Calculated properties

## low-temperature orthorhombic CuLa$_2$O$_4$, neutral V$_{Cu}$ defect, Cu-rich
r2SCAN results
formation energy before relaxation: 2.41 eV
change in total magnetic moment: 1 μB

## half-Heusler SnNiTi (F$\bar{4}$3m, No. 216), neutral V$_{Sn}$ defect, Sn-rich
r2SCAN results
formation energy before relaxation: 5.12 eV
change in total magnetic moment: 0.0 μB

## BaB$_2$S$_3$O$_{13}$ (Pnma, No. 62), neutral V$_{B}$ defect, B-rich
r2SCAN results
formation energy before relaxation: 11.29 eV
change in total magnetic moment: 1 μB

## Ba$_3$Sb$_2$O (Pbam, No. 55), neutral V$_{Ba}$ defect, site 4g at 0.03 0.17 0, Ba-rich
r2SCAN+rVV10 results
formation energy before relaxation: 5.21 eV
change in total magnetic moment: 0.0 μB

## GaBa$_2$GeN (P2$_1$/m, No. 11), neutral V$_{N}$ defect, N-rich
r2SCAN+rVV10 results
formation energy before relaxation: 1.81 eV

## TiAu4 (I4/m), neutral Au vacancy, Au-rich
r2SCAN results
formation energy before relaxation: 0.98 eV
change in total magnetic moment: 0.2 μB

## CsCl-type TcV, neutral Vac$_{V}$ defect, V-rich
r2SCAN results
formation energy before relaxation: 4.11 eV
change in total magnetic moment: 0.0 μB

## Ga$_3$MnSc$_3$Ge$_2$ (P$\bar{6}$2m, No. 189), neutral V$_{Sc}$ defect, Sc-rich
r2SCAN results
formation energy before relaxation: 2.60 eV
change in total magnetic moment: 0.6 μB

## Ti$_7$HfBa$_8$O$_{24}$ (I4mm, No. 107), neutral V$_{Ba}$ defect, site 8c at 0.25 0.25 0.25, Ba-rich
r2SCAN results
formation energy before relaxation: 10.32 eV
change in total magnetic moment: 0.0 μB

## Ga$_{12}$SrO$_{19}$ (P6$_3$/mmc, No. 194), neutral V$_{Ga}$ defect, site 12k at 0.17 0.34 0.11, Ga-rich
r2SCAN results
formation energy before relaxation: 10.26 eV
change in total magnetic moment: 1 μB

## LiPbP3O9 (P-1), neutral P vacancy, site 2i at 0.27 0.84 0.44, P-rich
r2SCAN results
formation energy before relaxation: 15.72 eV
change in total magnetic moment: 1 μB

## monoclinic TaBiBa$_2$O$_6$, neutral V$_{Ba}$ defect, Ba-rich
r2SCAN results
formation energy before relaxation: 8.37 eV
change in total magnetic moment: 0.0 μB

## Al$_8$SiO$_{14}$ (Pmc2$_1$, No. 26), neutral V$_{Al}$ defect, site 2a at 0 0.06 0.13, Al-rich
r2SCAN results
formation energy before relaxation: 12.75 eV
change in total magnetic moment: 1 μB

## α-AlBaF$_5$, neutral V$_{Al}$ defect, Al-rich
r2SCAN results
formation energy before relaxation: 18.69 eV
change in total magnetic moment: 1 μB

## Ni$_7$Ge (Fm$\bar{3}$m, No. 225), neutral V$_{Ge}$ defect, Ge-rich
r2SCAN results
formation energy before relaxation: 2.68 eV
change in total magnetic moment: 1.3 μB

## half-Heusler RuZrSb, neutral V$_{Ru}$ defect, Ru-rich
r2SCAN results
formation energy before relaxation: 0.74 eV
change in total magnetic moment: 0.0 μB